CdSe (space group P6<sub>3</sub>/mmc)
functional: r2SCAN
volume of the conventional unit cell: 93.40 Å³
number of formula units Z: 2
volume per atom: 23.35 Å³

PuSrCl<sub>6</sub> (space group R-3)
functional: r2SCAN+rVV10
unit cell volume (hexagonal axes): 715.4 Å³
number of formula units Z: 3

orthorhombic CrB
functional: AM05
volume of the unit cell: 64.81 Å³
number of formula units Z: 4

Rh<sub>3</sub>V<sub>2</sub> (space group Immm)
functional: r2SCAN
unit cell volume (10 atoms): 135.4 Å³
volume per atom: 13.54 Å³

Mg<sub>2</sub>Li<sub>2</sub>SbP (space group P4mm)
functional: HSE06
unit-cell volume (6 atoms): 128.1 Å³

AlInO<sub>3</sub> (space group Cm)
functional: PBE
unit cell volume (20 atoms): 231.8 Å³
volume per atom: 11.59 Å³

monoclinic ZrO<sub>2</sub>
functional: PBEsol
unit cell volume: 139.6 Å³
number of atoms in the cell: 12

KBrF<sub>6</sub> (space group R-3m)
functional: HSE06
cell volume (hexagonal axes, 24 atoms): 384.0 Å³
volume per atom: 16.00 Å³

1T-TaSe2 (space group P-3m1)
functional: r2SCAN+rVV10
cell volume (Z = 1): 66.63 Å³

Sn<sub>6</sub>AuNi<sub>5</sub> (space group R-3)
functional: HSE06
cell volume (hexagonal axes, 36 atoms): 640.0 Å³
volume per atom: 17.78 Å³

In<sub>4</sub>Sc<sub>2</sub>TeS<sub>7</sub> (space group Pm)
functional: rev-vdW-DF2
cell volume V: 360.2 Å³
number of atoms in the cell: 14

NiCuNbMg (space group F-43m)
functional: PBEsol
volume of the unit cell: 225.2 Å³
number of atoms in the cell: 16
volume per atom: 14.08 Å³

PdBaO<sub>2</sub> (space group R-3)
functional: r2SCAN
unit cell volume (hexagonal axes): 1418 Å³
number of formula units Z: 18

Ba2CaAu (space group P4/mmm)
functional: r2SCAN+SOC
unit cell volume (Z = 1): 170.1 Å³

ZrLi<sub>2</sub>N<sub>2</sub> (space group P-3m1)
functional: HSE06
conventional cell volume (5 atoms): 50.00 Å³

Sn<sub>2</sub>Cu<sub>2</sub>AgNi<sub>3</sub> (space group R3m)
functional: MACE-MPA-0 (machine-learned potential)
unit cell volume (hexagonal axes, Z = 3): 345.5 Å³
volume per atom: 14.40 Å³

SnIn<sub>2</sub>GeS<sub>4</sub> (space group P2/m)
functional: r2SCAN
unit cell volume (8 atoms): 177.4 Å³
volume per atom: 22.18 Å³

AlPS4 (space group I-4)
functional: LDA
unit cell volume (12 atoms): 249.7 Å³

CaFeGe2 (space group Cmcm)
functional: PBEsol
conventional cell volume: 293.7 Å³
number of atoms in the cell: 16

rutile-type MnF<sub>2</sub>
functional: PBEsol
unit cell volume (Z = 2): 79.34 Å³
volume per atom: 13.22 Å³

MgS<sub>2</sub> (space group R-3m)
functional: r2SCAN
unit cell volume (hexagonal axes, 9 atoms): 184.7 Å³

phenacite-type MoLi<sub>2</sub>O<sub>4</sub>
functional: vdW-DF2
volume of the conventional unit cell (hexagonal axes, 126 atoms): 1777 Å³
volume per atom: 14.10 Å³

Ta<sub>2</sub>Mg<sub>2</sub>O<sub>7</sub> (space group C2/m)
functional: optB86b-vdW+U
unit-cell volume (22 atoms): 300.3 Å³

Bi<sub>7</sub>Gd<sub>17</sub>O<sub>36</sub> (space group P3m1)
functional: r2SCAN
cell volume: 874.2 Å³
number of atoms in the cell: 60

MoMg<sub>2</sub>O<sub>4</sub> (space group C2/c)
functional: PET-OMat-S+D3(BJ) (machine-learned potential)
unit cell volume: 455.6 Å³
number of atoms in the cell: 28
volume per atom: 16.27 Å³

RuTa (space group P4/nmm)
functional: SCAN+rVV10
volume of the conventional unit cell (Z = 2): 62.72 Å³
volume per atom: 15.68 Å³

BiLa<sub>6</sub>PSe<sub>4</sub> (space group C2/m)
functional: PET-OMat-S (machine-learned potential)
volume of the conventional unit cell: 712.4 Å³
number of atoms in the cell: 24
volume per atom: 29.69 Å³

Ni<sub>4</sub>CoSi<sub>10</sub> (space group R-3m)
functional: GFN1-xTB (tight binding)
unit cell volume (hexagonal axes): 658.0 Å³
number of formula units Z: 3
volume per atom: 14.62 Å³

AlRu<sub>4</sub>Si<sub>3</sub> (space group R3)
functional: r2SCAN
volume of the unit cell (hexagonal axes): 315.4 Å³
number of formula units Z: 3

Ca<sub>5</sub>Ge<sub>5</sub>H<sub>2</sub>Br<sub>14</sub> (space group P3m1)
functional: vdW-DF-cx
unit cell volume (26 atoms): 764.7 Å³

Cd<sub>2</sub>Pt<sub>3</sub> (space group P-3m1)
functional: PBEsol
conventional cell volume (5 atoms): 81.33 Å³

Cu<sub>6</sub>S<sub>2</sub>Se (space group I4/mmm)
functional: HISS
volume of the unit cell (Z = 2): 272.6 Å³